First-principles data

At the r²SCAN level, Ce₂SnH₂ in I4/mmm shows a 5d orbital population per Ce atom (occupied states) of 2.1, a band center ε_5d − EF of occupied Ce states of -2.68 eV, a 4f orbital population per Ce atom (occupied states) of 1.2, a band center ε_4f − EF of occupied Ce states of -0.48 eV, a 5s orbital population per Sn atom (occupied states) of 1.4 and a band center ε_5s − EF of occupied Sn states of -6.98 eV.

According to r²SCAN+rVV10, Ba₆PSe₂Br₃ in C2/m has a 4p orbital population per Br atom (occupied states) of 5.8 and a band center ε_4p − EF of occupied Br states of -6.20 eV.

At the r²SCAN level, MgZr₂Cu₃ in P3̄m1 shows a 4d orbital population per Zr atom (occupied states) of 3.4, a band center ε_4d − EF of occupied Zr states of -2.02 eV, a 3d orbital population per Cu atom (occupied states) of 9.7 and a band center ε_3d − EF of occupied Cu states of -3.31 eV.

According to r²SCAN+rVV10, Rb₂KNpSe₄ in P2/m has a 4p orbital population per Rb atom (occupied states) of 6.0, an occupied Rb 4p band centre relative to the VBM of -10.74 eV, a 3p orbital population per K atom (occupied states) of 6.0, an occupied K 3p band centre relative to the VBM of -12.88 eV, a 6d orbital population per Np atom (occupied states) of 2.5 and a 5f orbital population per Np atom (occupied states) of 3.9.

According to r²SCAN, LaPd₄Pt₂ in I4/mmm has a 5d orbital population per La atom (occupied states) of 2.0, a band center ε_5d − EF of occupied La states of -3.12 eV, a 4f orbital population per La atom (occupied states) of 0.2, a band center ε_4f − EF of occupied La states of -2.33 eV, a 4d orbital population per Pd atom (occupied states) of 9.3 and a band center ε_4d − EF of occupied Pd states of -2.67 eV.

According to r²SCAN, Am3CmZr4O14 in R-3m has a 6d orbital population per Am atom (occupied states) of 1.1, an occupied Am 6d band centre relative to the VBM of -4.70 eV, a 5f orbital population per Am atom (occupied states) of 6.3, an occupied Am 5f band centre relative to the VBM of -0.87 eV, a per-atom curium 6d orbital population (occupied states) of 1.1 and an ε_6d − E_VBM (Cm, occupied states) of -4.65 eV.

According to r²SCAN+rVV10, C10H10Cl2N2Si in P-1 has a 2p orbital population per N atom (occupied states) of 3.5, an occupied N 2p band centre relative to the VBM of -5.41 eV, a 1s orbital population per H atom (occupied states) of 0.8, an occupied H 1s band centre relative to the VBM of -4.74 eV, a 3p orbital population per Si atom (occupied states) of 1.8 and an occupied Si 3p band centre relative to the VBM of -3.39 eV.

According to r²SCAN, Cu₇Ag in C2/m has a 3d orbital population per Cu atom (occupied states) of 9.8, a band center ε_3d − EF of occupied Cu states of -2.91 eV, a 4d orbital population per Ag atom (occupied states) of 9.8 and a band center ε_4d − EF of occupied Ag states of -5.40 eV.